When tetragonal YMg8Ni4 (I4/mmm, #139) is calculated with r2SCAN, the imaginary dielectric function ε2 (interband only) at 3 eV is 9.5 and the imaginary dielectric function ε2 (interband only) at 5 eV is 4.3.

We ran r2SCAN on ThIr (Cmcm) and found that its imaginary dielectric function ε2 (interband only) at 0.5 eV is 37, its imaginary dielectric function ε2 (interband only) at 0.75 eV is 21, its imaginary dielectric function ε2 (interband only) at 1 eV is 13, its imaginary dielectric function ε2 (interband only) at 1.25 eV is 12, its imaginary dielectric function ε2 (interband only) at 1.5 eV is 22 and its imaginary dielectric function ε2 (interband only) at 2 eV is 26.

When rhombohedral LaAu8Bi3 (R3m, #160) is calculated with r2SCAN, the imaginary dielectric function ε2 (interband only) at 3 eV is 16 and the imaginary dielectric function ε2 (interband only) at 5 eV is 7.4.

We ran r2SCAN on hexagonal YNi2Sn (P6_3/mmc, #194) and found that its imaginary dielectric function ε2 (interband only) at 3 eV is 9.4 and its imaginary dielectric function ε2 (interband only) at 5 eV is 9.1.

When trigonal Ba2Pd4GaSn (P-3m1, #164) is calculated with r2SCAN, the imaginary dielectric function ε2 (interband only) at 0.5 eV is 32, the imaginary dielectric function ε2 (interband only) at 0.75 eV is 12, the imaginary dielectric function ε2 (interband only) at 1 eV is 11, the imaginary dielectric function ε2 (interband only) at 1.25 eV is 10, the imaginary dielectric function ε2 (interband only) at 1.5 eV is 7.3 and the imaginary dielectric function ε2 (interband only) at 2 eV is 7.4.

We ran r2SCAN on MgNiIn4 (I4/mcm) and found that its imaginary dielectric function ε2 (interband only) at 0.5 eV is 116, its imaginary dielectric function ε2 (interband only) at 0.75 eV is 61, its imaginary dielectric function ε2 (interband only) at 1 eV is 37, its imaginary dielectric function ε2 (interband only) at 1.25 eV is 39, its imaginary dielectric function ε2 (interband only) at 1.5 eV is 38 and its imaginary dielectric function ε2 (interband only) at 2 eV is 36.

When orthorhombic Sr2Pd5Ga3 (Ibam, #72) is calculated with r2SCAN, the imaginary dielectric function ε2 (interband only) at 0.5 eV is 69, the imaginary dielectric function ε2 (interband only) at 0.75 eV is 71, the imaginary dielectric function ε2 (interband only) at 1 eV is 47, the imaginary dielectric function ε2 (interband only) at 1.25 eV is 29, the imaginary dielectric function ε2 (interband only) at 1.5 eV is 21 and the imaginary dielectric function ε2 (interband only) at 2 eV is 12.

We ran r2SCAN on monoclinic TiPd2Au2 (P2_1/m, #11) and found that its imaginary dielectric function ε2 (interband only) at 0.5 eV is 76, its imaginary dielectric function ε2 (interband only) at 0.75 eV is 43, its imaginary dielectric function ε2 (interband only) at 1 eV is 26, its imaginary dielectric function ε2 (interband only) at 1.25 eV is 27, its imaginary dielectric function ε2 (interband only) at 1.5 eV is 27 and its imaginary dielectric function ε2 (interband only) at 2 eV is 26.

We ran r²SCAN+rVV10 on monoclinic Zn(NH3)2Cl (C2/c, #15) and found that its imaginary dielectric function ε2 (interband only) at 3 eV is 0.12 and its imaginary dielectric function ε2 (interband only) at 5 eV is 1.1.

When RhPd2PtGa2 (Pmc21) is calculated with r2SCAN, the imaginary dielectric function ε2 (interband only) at 3 eV is 11 and the imaginary dielectric function ε2 (interband only) at 5 eV is 6.9.

When tetragonal BaZnIn3 (I-4m2, #119) is calculated with r2SCAN, the imaginary dielectric function ε2 (interband only) at 3 eV is 14 and the imaginary dielectric function ε2 (interband only) at 5 eV is 4.3.

We ran r²SCAN+rVV10 on SnBiSb2 (P4/mmm) and found that its imaginary dielectric function ε2 (interband only) at 0.5 eV is 174, its imaginary dielectric function ε2 (interband only) at 0.75 eV is 73, its imaginary dielectric function ε2 (interband only) at 1 eV is 54, its imaginary dielectric function ε2 (interband only) at 1.25 eV is 42, its imaginary dielectric function ε2 (interband only) at 1.5 eV is 34 and its imaginary dielectric function ε2 (interband only) at 2 eV is 13.

When tetragonal TiPt5Ga (P4/mmm, #123) is calculated with r2SCAN, the imaginary dielectric function ε2 (interband only) at 3 eV is 25 and the imaginary dielectric function ε2 (interband only) at 5 eV is 6.6.

When hexagonal BaIr3Zn2 (P6/mmm, #191) is calculated with r2SCAN, the imaginary dielectric function ε2 (interband only) at 3 eV is 6.6 and the imaginary dielectric function ε2 (interband only) at 5 eV is 5.2.

We ran r2SCAN on NiAg2Zn3 (Cmmm) and found that its imaginary dielectric function ε2 (interband only) at 0.5 eV is 31, its imaginary dielectric function ε2 (interband only) at 0.75 eV is 25, its imaginary dielectric function ε2 (interband only) at 1 eV is 12, its imaginary dielectric function ε2 (interband only) at 1.25 eV is 7.5, its imaginary dielectric function ε2 (interband only) at 1.5 eV is 6.5 and its imaginary dielectric function ε2 (interband only) at 2 eV is 7.4.

We ran r2SCAN on tetragonal Zr2GaSb3 (P-4m2, #115) and found that its imaginary dielectric function ε2 (interband only) at 0.5 eV is 27, its imaginary dielectric function ε2 (interband only) at 0.75 eV is 21, its imaginary dielectric function ε2 (interband only) at 1 eV is 21, its imaginary dielectric function ε2 (interband only) at 1.25 eV is 16, its imaginary dielectric function ε2 (interband only) at 1.5 eV is 15 and its imaginary dielectric function ε2 (interband only) at 2 eV is 15.